Q: What does r2SCAN meta-GGA give for Cu2LaSb2 (Cmcm)?
A: The absorption of a small sphere in water (400 to 700 nm) is 15 μm²/μm³ and the absorption of a small sphere in water (700 to 1350 nm) is 6.4 μm²/μm³.

Q: What does r2SCAN meta-GGA give for PtPd6Ge (Cmmm)?
A: The absorption of a small sphere in water (400 to 700 nm) is 16 μm²/μm³ and the absorption of a small sphere in water (700 to 1350 nm) is 4.0 μm²/μm³.

Task: estimate the r2SCAN meta-GGA result for AgBa2Tl2O6 (C2/m).
Answer: absorption of a small sphere in water (400 to 700 nm) 5.3 μm²/μm³ and absorption of a small sphere in water (700 to 1350 nm) 18 μm²/μm³

Q: What does r2SCAN meta-GGA give for Sr2Mg3GaSn4 (P-4m2)?
A: The absorption of a small sphere in water (400 to 700 nm) is 11 μm²/μm³ and the absorption of a small sphere in water (700 to 1350 nm) is 5.9 μm²/μm³.

Task: estimate the r2SCAN meta-GGA result for Pd2Co2Zr7 (Imm2).
Answer: absorption of a small sphere in water (400 to 700 nm) 14 μm²/μm³ and absorption of a small sphere in water (700 to 1350 nm) 4.5 μm²/μm³

Task: estimate the r2SCAN meta-GGA result for δ-zirconium(II) hydride (Fm-3m).
Answer: absorption of a small sphere in water (400 to 700 nm) 20 μm²/μm³ and absorption of a small sphere in water (700 to 1350 nm) 5.4 μm²/μm³

Q: What does r2SCAN meta-GGA give for YSi3 (I4/mmm)?
A: The absorption of a small sphere in water (400 to 700 nm) is 9.2 μm²/μm³ and the absorption of a small sphere in water (700 to 1350 nm) is 3.7 μm²/μm³.

Task: estimate the r2SCAN meta-GGA result for Zr2BBi (P63/mmc).
Answer: absorption of a small sphere in water (400 to 700 nm) 17 μm²/μm³ and absorption of a small sphere in water (700 to 1350 nm) 5.0 μm²/μm³